Computed values

crystal, symmetry, system, theory, remark, result
C7H3Br2N, C2/m, -, r²SCAN+rVV10, -, heat of formation 0.1 eV per atom
NbW5Mo2, I4/mmm, -, r2SCAN, -, per-atom electron population of the occupied Nb(4d) states 4.3; centroid of the occupied Nb 4d PDOS (EF = 0) -2.79 eV; per-atom electron population of the occupied W(5d) states 4.9; centroid of the occupied W 5d PDOS (EF = 0) -2.89 eV; per-atom electron population of the occupied Mo(4d) states 5.2; centroid of the occupied Mo 4d PDOS (EF = 0) -2.94 eV
TbMoSi, Pmmn, (001) surface, r2SCAN, -, surface energy γ 1.0 J/m^2
SnTe, P63mc, -, r²SCAN+rVV10, -, net magnetization 0.0 μB/atom
FePd, I41/amd, +0.5% biaxial strain in the (001) plane, MEAM (force field), without LO-TO splitting, maximum zone-center phonon frequency (no LO-TO splitting) 206 cm^-1
InGa2Al2, P4/mbm, -, r2SCAN, -, In 5s contribution to N(EF) in states per eV per In atom 0.098; In 5p contribution to N(EF) in states per eV per In atom 0.33; Ga 4s contribution to N(EF) in states per eV per Ga atom 0.11; Ga 4p contribution to N(EF) in states per eV per Ga atom 0.25; Al 3p contribution to N(EF) in states per eV per Al atom 0.27
AgCuIn2S4, I-42m, "Mg incorporated on the In sublattice (Mg_In), at the defect's most favorable μ limit", r²SCAN with HSE06 band edges, -, formation energy with the Fermi level at midgap 0.46 eV
Pd4AuSe, C2/c, -, r2SCAN, -, ε2 at 3 eV excluding the intraband (Drude) term 11; ε2 at 5 eV excluding the intraband (Drude) term 5.4
V2Rh3, Immm, at 12 GPa, PBEsol, -, lowest q = 0 optical phonon frequency ν_opt (minus sign if imaginary) 101.3 cm^-1
(10-11) Cs2KVF6 surface, R-3m, "terminated by half a plane of K over Cs, from the bulk band edges", HSE06, -, E_vac − E_CBM 0.1 eV
Zr2TiIr3, Imma, -, r2SCAN, -, ρλ along the worst axis 23.6 ×10⁻¹⁶ Ω m²
Li3Bi3Te2O12, Ia-3d, -, r2SCAN, -, net magnetization 0.0 μB/atom
4H-CdBr2, -, -, r²SCAN+rVV10, -, mean atoms-in-molecules (AIM) basin volume for Cd 16.8 Å³; mean atoms-in-molecules (AIM) basin volume for Br 34.5 Å³
monoclinic HfO2, -, pair made of Ta incorporated on the Hf sublattice and S incorporated on the O sublattice (Ta_Hf–S_O), PBE0, some electrons of S_O–Ta_Hf(-2) may be the host's own; a level of S_O–Ta_Hf may be missing, trap level Et − Ev (-/2-) 6.02 eV
CsKSiO3, P-1, -, r2SCAN, -, band gap Eg neglecting spin-orbit coupling (r2SCAN) 4.68 eV
YSc2Zn6, P6/mmm, -, r2SCAN, -, main component Vzz of the EFG tensor at Y -2.18 ×10²¹ V/m²; EFG asymmetry parameter η at the Y site 0.00; main component Vzz of the EFG tensor at Sc -1.89 ×10²¹ V/m²; EFG asymmetry parameter η at the Sc site 0.00; magnitude of the Sc quadrupole coupling constant 10.1 MHz; highest ν_NQR(Sc) 2.16 MHz
omeiite (OsAs2), Pnnm, holes, r²SCAN+SOC, "The undoped crystal's own electrons and holes change the coefficient by 10 μV/K or more up to 10¹⁸ per cm³ at 600 K and up to 10¹⁹ at 900 K, and the second set's often at heavier doping and lower temperature too. Those values, of which some even have their sign reversed, hang on the gap, and on giving electrons and holes the same relaxation time. r2SCAN usually makes a gap too narrow. HSE06 gives these bands a gap of 1.20 eV", thermopower at 600 K for a doping level of 1e+18 cm⁻³ 631 μV K⁻¹; thermopower at 600 K for a doping level of 1e+19 cm⁻³ 522 μV K⁻¹; thermopower at 600 K for a doping level of 1e+20 cm⁻³ 326 μV K⁻¹; thermopower at 600 K for a doping level of 1e+21 cm⁻³ 143 μV K⁻¹
Bi2NiMnO6, C2/c, -, r²SCAN+U+rVV10, -, mass density 8.99 g/cm^3; E_hull (compound itself excluded from the hull) -1 meV atom⁻¹
Sr2ZnSbN, P21/m, at 600 kelvin, r²SCAN+rVV10, -, phonon frequency below which 50% of the heat is carried 49 cm^-1; phonon frequency below which 90% of the heat is carried 103 cm^-1
Ca4ZnTa3N8, R-3m, -, r2SCAN, -, CIE 1976 lightness 57; a* -4; b* coordinate in CIELAB colour space -8; CIELAB chroma 9
amorphous (SiO2)0.78(P2O5)0.099(GeO2)0.121, -, -, r²SCAN+rVV10, a learned potential made the glass, Cahill-Pohl lower limit to the thermal conductivity at 300 K 0.94 W/(m·K); high-T Cahill-Watson-Pohl minimum thermal conductivity 1.0 W/(m·K); longitudinal sound speed cL 5.10 km s⁻¹; shear wave velocity 3.14 km s⁻¹
amorphous 69.1In2O3-14.1SnO2-16.7ZnO (mol%), -, -, r²SCAN+rVV10, a learned potential made the glass, ρ 6.79 g/cm^3
InAl3(BO3)4, R32, -, r2SCAN, signs depend on the cell's orientation, piezoelectric matrix element e11 (stress-charge form) 0.40 C/m2; piezoelectric matrix element e14 (stress-charge form) -0.11 C/m2
CaInAlSe4, I-4, -1% biaxial strain in the (100) plane, PBEsol, doubtful, hole effective mass (harmonic mean over directions) 0.577 m₀